First-principles data

Formula; Symmetry; Functional; Result
monoclinic BaBiO3; C2/m; r2SCAN; "unit cell volume 331.4 Å³; number of atoms in the cell 20"
BaMgGe; No. 129; r2SCAN; "unit cell volume 172.7 Å³; number of formula units Z 2"
Au3Ag2Sn; No. 155; PET-OMat-S (machine-learned potential); "unit cell volume (hexagonal axes, 18 atoms) 338.7 Å³; volume per atom 18.82 Å³"
NaBaLaCl6; P3; MACE-MPA-0 (machine-learned potential); unit cell volume (Z = 1) 241.2 Å³
SrCa3S4; No. 123; vdW-DF; unit cell volume (8 atoms) 203.9 Å³
GeC2O4; No. 15; LDA; unit cell volume (Z = 4) 339.1 Å³
Li2PdCd; No. 225; PET-MAD-S 1.6 (machine-learned potential); "unit cell volume 238.6 Å³; number of atoms in the cell 16"
roquesite (copper indium sulfide); -; MACE-MPA-0 (machine-learned potential); "unit cell volume 350.9 Å³; number of atoms in the cell 16"
NaVO(AsO4); P21/c; r2SCAN; unit cell volume (Z = 4) 377.3 Å³
Pt2Mo-type VNi2; No. 71; PBEsol; "unit cell volume 65.88 Å³; number of atoms in the cell 6"
NaInSe2; No. 166; PET-OMat-S (machine-learned potential); unit cell volume (hexagonal axes, 12 atoms) 299.7 Å³
PdIrGe; P63mc; MS1; "unit cell volume 89.35 Å³; number of formula units Z 2"
Hf5ZrCoIn2; Amm2; PET-OMat-S (machine-learned potential); "unit cell volume 378.2 Å³; number of atoms in the cell 18"
In5N2PSb2; No. 8; HSE06; "unit cell volume 474.6 Å³; number of atoms in the cell 20"
CuFeRh2F12; No. 2; PET-OMat-S (machine-learned potential); "unit cell volume 202.3 Å³; number of formula units Z 1"
LiGaSe2; P-4m2; PBEsol; "unit cell volume 90.81 Å³; number of formula units Z 1; volume per atom 22.70 Å³"
CeCrS3; No. 62; PET-OMat-S (machine-learned potential); "unit cell volume (20 atoms) 382.9 Å³; volume per atom 19.15 Å³"
RbInBr2; No. 166; r²SCAN+rVV10; "unit cell volume (hexagonal axes) 454.2 Å³; number of atoms in the cell 12"
cubic ReO3; Pm-3m; r2SCAN; "unit cell volume 52.59 Å³; number of atoms in the cell 4"
SbTeBr; P3m1; r²SCAN+rVV10; "unit cell volume 99.42 Å³; number of formula units Z 1"
matlockite-type SrFCl; P4/nmm; PBEsol; "unit cell volume 115.8 Å³; number of atoms in the cell 6"
KAg4F3; P-3m1; r2SCAN; unit cell volume (16 atoms) 293.9 Å³
In6AlAs6Sb; No. 160; PBEsol; "unit cell volume (hexagonal axes) 1187 Å³; number of formula units Z 3"
rock-salt CaSe; Fm-3m; MS2; unit cell volume (Z = 4) 208.3 Å³
NiAu2Zn; No. 47; PBEsol; "unit cell volume 57.60 Å³; number of atoms in the cell 4; volume per atom 14.40 Å³"
LuPdGa2; No. 63; r²SCAN+rVV10; "unit cell volume (Z = 4) 278.4 Å³; volume per atom 17.40 Å³"
TaWRu4Rh2; No. 12; r2SCAN; unit cell volume (16 atoms) 228.1 Å³
Cu2CoBr4; I-42m; MACE-MPA-0 (machine-learned potential); unit cell volume (Z = 2) 368.9 Å³
Ag2GeTe2Se; Cmc21; r²SCAN+rVV10; unit cell volume (Z = 4) 691.2 Å³
gallium monoxide (GaO); No. 71; PBEsol; "unit cell volume (8 atoms) 107.3 Å³; volume per atom 13.41 Å³"
Ca2CuAuGa; No. 8; HSE06; "unit cell volume 223.2 Å³; number of atoms in the cell 10"
WAu4; No. 139; PBEsol+SOC; "unit cell volume 165.0 Å³; number of atoms in the cell 10; volume per atom 16.50 Å³"